formula	symmetry	method	calculated self-trapped electron level above the VBM (any SOC correction included in the gap) [eV]
wurtzite-derived BeSiN2	-	derived from HSE06, and from the study of self-trapping (r²SCAN, with the carrier's self-interaction removed), with any spin-orbit correction	4.27
scheelite-type MoBaO4	-	derived from HSE06, and from the study of self-trapping (r²SCAN, with the carrier's self-interaction removed), with any spin-orbit correction	3.77
SnTi3O8	P2	derived from HSE06, and from the study of self-trapping (r²SCAN, with the carrier's self-interaction removed), with any spin-orbit correction	3.29
CuCdVO4	Cmcm	derived from HSE06, and from the study of self-trapping (r²SCAN, with the carrier's self-interaction removed), with any spin-orbit correction	1.64